Ca3Si8P14 (P21/c) by r2SCAN → highest polar longitudinal frequency 525 cm-1
ZrMnRbS3 (Cmcm, orthorhombic) by r2SCAN → field gradient Vzz (Rb) 3.95 ×10²¹ V/m², field gradient's asymmetry (Rb) 0.34, quadrupole coupling size (Rb) 12.7 MHz, highest NQR line (Rb) 6.49 MHz, field gradient Vzz (Mn) -3.98 ×10²¹ V/m², field gradient's asymmetry (Mn) 0.12